Computed values

Formula; Symmetry; Case; Theory; Electronic specific heat coefficient [mJ/(mol K²)]
Cr₂MoVN₄; P-6m2; (0001)-plane biaxial strain: -1.5%; PBEsol+DMFT; 13.624